formula & symmetry & functional & result & lab value \\
\hline
Mo3IrN & Pm-3m & PBEsol+DMFT & electronic specific heat coefficient C$_{el}$/T 11.275 mJ/(mol K²) & - \\
monoclinic SrAgSnTe$_3$ & P2$_1$/m & r2SCAN+rVV10 & E_above_hull 85 meV per atom; cohesive energy 3.42 eV/atom; N(E$_F$) 0.49 per eV per atom; bare linear specific-heat coefficient γ$_b$ 6.90 mJ/(mol K²); theoretical density 6.22 g cm⁻³; heat of formation with spin-orbit effects included -0.728 eV/atom & - \\
orthorhombic TaMnIrNi & Pmmm & PBEsol+DMFT & electronic specific heat coefficient C$_{el}$/T 35.296 mJ/(mol K²) & - \\
Zr6Fe2Al & Immm & DFT (r2SCAN) & E_above_hull 136 meV per atom; cohesive energy 5.30 eV/atom; N(E$_F$) 1.01 per eV per atom; bare linear specific-heat coefficient γ$_b$ 21.42 mJ/(mol K²); theoretical density 6.31 g cm⁻³ & - \\
monoclinic BaSr$_5$Au$_4$ & C2/m & DFT (r2SCAN) & E_above_hull 81 meV per atom; cohesive energy 3.08 eV/atom; N(E$_F$) 0.71 per eV per atom; bare linear specific-heat coefficient γ$_b$ 16.7 mJ/(mol K²); theoretical density 6.60 g cm⁻³; heat of formation with spin-orbit effects included -0.609 eV/atom & - \\
rhombohedral HgBr$_2$ (mercuric bromide) & R$\bar{3}$m & r2SCAN+rVV10, harmonic & edge wavenumber ratio ν$_{high}$/ν$_{low}$ for the first gap in the r2SCAN lattice vibration spectrum (1 in the absence of a gap) 1; r2SCAN-calculated energy of zero-point motion 15.8 meV per atom; r2SCAN vibrational entropy at 298 K 155.4 J/(mol K) & HgBr2 (Cmc21): standard entropy 172 J/(mol K) (298 K) \\
tetragonal ZrZnGe & P4/nmm & DFT (r2SCAN) & E_above_hull 56 meV per atom; cohesive energy 4.23 eV/atom; N(E$_F$) 0.32 per eV per atom; bare linear specific-heat coefficient γ$_b$ 2.25 mJ/(mol K²); theoretical density 7.39 g cm⁻³ & - \\
cubic NiZnAs & F$\bar{4}$3m & PET-OMat, by thermodynamic integration & melting point predicted by a universal machine-learning interatomic potential 727 K; heat of fusion by a universal potential 39.9 kJ/mol; solid-to-liquid volume change predicted by a foundation-model potential 2.9 % & - \\
Fe3Ge2 & P-6m2 & DFT (r2SCAN) & E_above_hull 94 meV per atom; cohesive energy 4.32 eV/atom; N(E$_F$) 0.48 per eV per atom; bare linear specific-heat coefficient γ$_b$ 5.60 mJ/(mol K²); theoretical density 7.55 g cm⁻³ & - \\
In2CrCl4 & I4/mmm & r2SCAN+U+rVV10 & E_above_hull 42 meV per atom; N(E$_F$) 0.10 per eV per atom; bare linear specific-heat coefficient γ$_b$ 1.68 mJ/(mol K²); theoretical density 3.71 g cm⁻³ & - \\
CsFe2Se3 & Cmcm & r2SCAN+rVV10 & heat capacity at 50 K and constant volume 62.4 J/(mol K); heat capacity at 100 K and constant volume 102.6 J/(mol K); heat capacity at 200 K and constant volume 133.2 J/(mol K); heat capacity at 298 K and constant volume 141.6 J/(mol K); heat capacity at 600 K and constant volume 147.6 J/(mol K); heat capacity at 1000 K and constant volume 148.8 J/(mol K) & - \\
MgHf2 & I4/mmm & DFT (r2SCAN) & E_above_hull 18 meV per atom; cohesive energy 4.80 eV/atom; N(E$_F$) 0.43 per eV per atom; bare linear specific-heat coefficient γ$_b$ 3.03 mJ/(mol K²); theoretical density 9.31 g cm⁻³; heat of formation with spin-orbit effects included 0.016 eV/atom & - \\